{"compound": "ScFe2Ge2", "space_group": "I4/mmm", "method": "DFT-r2SCAN", "largest local moment [Bohr magnetons]": 2.72, "saturation magnetization [T]": 0.79, "abs(P(E_F)) [%]": 14, "energy advantage of parallel spin alignment over the best alternative arrangement [meV per magnetic atom]": 44}